DFT results

| Compound | Symmetry | Functional | Main component Vzz of the EFG tensor at Mn [×10²¹ V/m²] | Mn quadrupolar asymmetry parameter ηQ | Magnitude of CQ(Mn) [MHz] | Highest nuclear quadrupole resonance frequency of manganese [MHz] |
|---|---|---|---|---|---|---|
| triclinic C12H24MnN6O8 | P-1, #2 | r2SCAN+rVV10 | -2.91 | 0.40 | 23.2 | 6.77 |